Calculated properties

Calculations on V$_{2}$P$_{4}$S$_{13}$ [P$\bar{1}$, no. 2] with r²SCAN+rVV10 shifted to the HSE06 gap yield a calculated onset above band gap of 0.02 eV, an onset of direct absorption at 10 per μm of 3.51 eV, a direct absorption at 589 nm of 0.00 per μm and an efficiency of an ideal solar cell 0.5 μm thick by direct absorption of 10.8 %.
Calculations on TiTlRb$_{2}$I$_{6}$ [P$\bar{1}$, no. 2] with r²SCAN+U+rVV10 shifted to the HSE06 gap yield a calculated onset above band gap of 0.07 eV, an onset of direct absorption at 10 per μm of 3.07 eV, a direct absorption at 589 nm of 0.00 per μm and an efficiency of an ideal solar cell 0.5 μm thick by direct absorption of 13.5 %.
Calculations on Tl3UI2F6 [C2/m] with r²SCAN+U shifted to the HSE06 gap yield a calculated onset above band gap of 0.63 eV, an onset of direct absorption at 10 per μm of 3.91 eV, a direct absorption at 589 nm of 0.14 per μm and an efficiency of an ideal solar cell 0.5 μm thick by direct absorption of 9.7 %.
Calculations on TmPm$_{2}$K$_{3}$Te$_{6}$ [C2/m, no. 12] with r²SCAN+rVV10 shifted to the HSE06 gap (remark: 4f levels left out) yield a calculated onset above band gap of 0.88 eV, an onset of direct absorption at 10 per μm of 2.86 eV, a direct absorption at 589 nm of 0.00 per μm and an efficiency of an ideal solar cell 0.5 μm thick by direct absorption of 5.0 %.
With r²SCAN+rVV10 shifted to the HSE06 gap, we obtain for Np$_{2}$MgCs$_{2}$S$_{6}$ [C2/m, no. 12] a calculated onset above band gap of 0.00 eV, an onset of direct absorption at 10 per μm of 3.80 eV, a direct absorption at 589 nm of 0.00 per μm and an efficiency of an ideal solar cell 0.5 μm thick by direct absorption of 10.8 %.
With r²SCAN+rVV10 shifted to the HSE06 gap, we obtain for MnCeCsTe$_{3}$ [Cmcm, no. 63] a calculated onset above band gap of 0.09 eV, an onset of direct absorption at 10 per μm of 3.64 eV, a direct absorption at 589 nm of 0.00 per μm and an efficiency of an ideal solar cell 0.5 μm thick by direct absorption of 6.2 %.
With r²SCAN+U shifted to the HSE06 gap, we obtain for Fe$_{3}$Cr$_{2}$TiP$_{6}$O$_{24}$ [P1, no. 1] a calculated onset above band gap of 0.10 eV, an onset of direct absorption at 10 per μm of 4.34 eV, a direct absorption at 589 nm of 0.0060 per μm and an efficiency of an ideal solar cell 0.5 μm thick by direct absorption of 18.3 %.
Calculations on AgTl$_{2}$LiTe$_{4}$ [I$\bar{4}$, no. 82] with r²SCAN shifted to the HSE06 gap + SOC yield a calculated onset above band gap of 0.00 eV, an onset of direct absorption at 10 per μm of 1.46 eV, a direct absorption at 589 nm of 36 per μm and an efficiency of an ideal solar cell 0.5 μm thick by direct absorption of 16.8 %.
Calculations on MgCu$_{2}$Rb$_{3}$Cl$_{9}$ [P$\bar{3}$m1, no. 164] with r²SCAN shifted to the HSE06 gap yield a calculated onset above band gap of 0.00 eV, an onset of direct absorption at 10 per μm of 1.30 eV, a direct absorption at 589 nm of 36 per μm and an efficiency of an ideal solar cell 0.5 μm thick by direct absorption of 32.7 %.
Calculations on Bi$_{2}$Ag$_{2}$NaCs$_{3}$ [Pm, no. 6] with r²SCAN shifted to the HSE06 gap + SOC yield a calculated onset above band gap of 0.35 eV, an onset of direct absorption at 10 per μm of 1.68 eV, a direct absorption at 589 nm of 33 per μm and an efficiency of an ideal solar cell 0.5 μm thick by direct absorption of 22.0 %.
With r²SCAN+rVV10 shifted to the HSE06 gap, we obtain for SrYAgSe3 [Cmcm] a calculated onset above band gap of 0.34 eV, an onset of direct absorption at 10 per μm of 3.41 eV, a direct absorption at 589 nm of 0.00 per μm and an efficiency of an ideal solar cell 0.5 μm thick by direct absorption of 9.7 %.
With r²SCAN+rVV10 shifted to the HSE06 gap, we obtain for Rb$_{5}$Te$_{3}$ [I4/m, no. 87] a calculated onset above band gap of 2.06 eV, an onset of direct absorption at 10 per μm of 3.31 eV, a direct absorption at 589 nm of 0.42 per μm and an efficiency of an ideal solar cell 0.5 μm thick by direct absorption of 7.9 %.
Calculations on SnMn$_{2}$CaO$_{6}$ [R3, no. 146] with r²SCAN+U shifted to the HSE06 gap yield a calculated onset above band gap of 0.25 eV, an onset of direct absorption at 10 per μm of 1.94 eV, a direct absorption at 589 nm of 19 per μm and an efficiency of an ideal solar cell 0.5 μm thick by direct absorption of 21.2 %.
With r²SCAN+rVV10 shifted to the HSE06 gap, we obtain for UTl$_{3}$Sb$_{3}$S$_{8}$ [R$\bar{3}$m, no. 166] a calculated onset above band gap of 0.48 eV, an onset of direct absorption at 10 per μm of 2.01 eV, a direct absorption at 589 nm of 12 per μm and an efficiency of an ideal solar cell 0.5 μm thick by direct absorption of 18.5 %.
With r²SCAN shifted to the HSE06 gap, we obtain for RuCd$_{2}$Ag$_{3}$O$_{6}$ [C2/m, no. 12] a calculated onset above band gap of 0.06 eV, an onset of direct absorption at 10 per μm of 2.05 eV, a direct absorption at 589 nm of 14 per μm and an efficiency of an ideal solar cell 0.5 μm thick by direct absorption of 27.6 %.
With r²SCAN shifted to the HSE06 gap, we obtain for Fe$_{3}$Ti$_{2}$As$_{2}$ [R3m, no. 160] a calculated onset above band gap of 0.10 eV, an onset of direct absorption at 10 per μm of 2.09 eV, a direct absorption at 589 nm of 11 per μm and an efficiency of an ideal solar cell 0.5 μm thick by direct absorption of 24.4 %.